Calculated properties

| formula | symmetry | system | method | remark | result |
|---|---|---|---|---|---|
| ZnAu<sub>4</sub>MgSc<sub>2</sub> | R-3m | - | r2SCAN | - | bulk modulus B 114 GPa |
| Tb3CuSiSe7 | P63 | Cu on Tb's site | HSE06 | further charges may be stable; 4f levels left out | (0/-) defect level below the bottom of the conduction band 2.17 eV; (-/2-) defect level above the top of the valence band 0.90 eV; (-/2-) defect level below the bottom of the conduction band 1.45 eV |
| TaBaSbO<sub>6</sub> | P-31c | free holes | r2SCAN+SOC | - | maximum PF/τ at room temperature 9.2 ×10¹⁰ W/(m K² s); maximum PF/τ at 600 K 14 ×10¹⁰ W/(m K² s); maximum PF/τ at 900 K 15 ×10¹⁰ W/(m K² s) |
| PbSn<sub>4</sub> | P-3m1 | - | PBEsol+D3 | - | ΔE<sub>f</sub> 0.0 eV atom⁻¹ |
| SiC | P63mc | at 600 K | r2SCAN | - | phonon thermal conductivity (κ<sub>ph</sub>) 140 W m-1 K-1; lattice thermal conductivity κ<sub>pure</sub> of isotopically pure material 150 W m-1 K-1; lattice thermal conductivity including grain-boundary scattering (100 nm grains) 61 W m-1 K-1; thermal diffusivity due to phonons 42 mm²/s; isochoric volumetric heat capacity 3.33 MJ/(m³ K); anharmonic phonon line width in % of frequency (heat-capacity-weighted average) 0.37 |
| filled skutterudite Os<sub>4</sub>CeP<sub>12</sub> | - | - | r2SCAN | - | size of the spin moment per cerium atom with spin-orbit interaction included 0.47 μB |
| TiSc<sub>2</sub>O<sub>5</sub> | Cmc2<sub>1</sub> | - | r2SCAN | - | average electron effective mass 3.30 mₑ |
| tungsten digermanide (WGe<sub>2</sub>) | Pnma | at a temperature of 300 K | r2SCAN | metallic, and in good metals electrons carry most of the heat; the lattice part leaves out scattering by electrons, so may be too high | electronic heat conductivity λ<sub>e</sub> at room temperature by the Wiedemann–Franz–Lorenz law 20 W m-1 K-1; lattice thermal conductivity (κ<sub>l</sub>) along [100] 14 W m-1 K-1; b-direction phonon thermal conductivity k<sub>ph</sub> 20 W m-1 K-1; lattice thermal conductivity κ<sub>l</sub> in the c direction 17 W m-1 K-1 |
| NaLiN<sub>2</sub>O<sub>6</sub> | C2/c | - | r2SCAN | - | average electron effective mass 2.30 mₑ |
| ordered GeTe<sub>0.5</sub>Se<sub>0.5</sub> | Pm | - | r2SCAN+SOC | The undoped crystal's own electrons and holes change the coefficient by 10 μV/K or more up to 10¹⁸ per cm³ at 300 K, up to 10¹⁹ at 600 K and up to 10²⁰ at 900 K, and the second set's often at heavier doping and lower temperature too. Those values hang on the gap, and on giving electrons and holes the same relaxation time. r2SCAN usually makes a gap too narrow. HSE06 gives these bands a gap of 0.11 eV | electrical conductivity divided by relaxation time (undoped, third-best conducting axis, 300 K) 0.35 ×10¹⁸ per Ω m s; electrical conductivity divided by relaxation time (undoped, third-best conducting axis, 600 K) 1.5 ×10¹⁸ per Ω m s; electrical conductivity divided by relaxation time (undoped, third-best conducting axis, 900 K) 3.5 ×10¹⁸ per Ω m s |
| copper aluminum ditelluride (CuAlTe<sub>2</sub>) | R3m | +4.5% axial strain along [1-100] at fixed cross-section | r2SCAN | - | lowest zone-centre optic mode frequency (negative when imaginary) 44.02 cm⁻¹ |
| In7P2Sb5 | R3m | - | PBEsol | - | ΔE<sub>f</sub> -0.1 eV atom⁻¹ |
| Al2GeO4F2 | Pnma | (110) surface, ending in half a plane of O over Al, O, O, GeF2, AlO, AlO, GeF2, O, O, Al and 2 O, from the bulk band edges | HSE06 | - | surface electron affinity 2.7 eV |
| Ir<sub>2</sub>CaGe<sub>2</sub> | I4/mmm | - | r2SCAN+SOC | The undoped crystal's own electrons and holes change the coefficient by 10 μV/K or more up to 10²¹ per cm³ at 300 K, up to 10²¹ at 600 K and up to 10²¹ at 900 K, and the second set's often at heavier doping and lower temperature too. Those values, of which some even have their sign reversed, hang on the overlap, and on giving electrons and holes the same relaxation time | Seebeck coefficient along a at zero doping and T = 300 K -1 μV K⁻¹; Seebeck coefficient along a at zero doping and T = 600 K -2 μV K⁻¹; Seebeck coefficient along a at zero doping and T = 900 K -2 μV K⁻¹; undoped c-axis Seebeck coefficient at room temperature 0 μV K⁻¹; undoped c-axis Seebeck coefficient at 600 K -1 μV K⁻¹; undoped c-axis Seebeck coefficient at 900 K -2 μV K⁻¹ |
| RbCaUCl6 | P-31c | - | HSE06 | - | largest absolute integrated magnetization in any U atomic sphere 2.72 μB |
| Co<sub>5</sub>USi<sub>3</sub> | P4/mmm | ε<sub>biax</sub> = +2.25% in the (001) plane, all other strains zero | AM05 | - | theoretical bandgap 0.0 eV |